Computed values

crystal & symmetry & functional & longitudinal modulus M passed to AMSET [GPa] \\
\hline
Ga$_{2}$GeSe & I$\bar{4}$2d & strained cells' stresses (r²SCAN) & 107 \\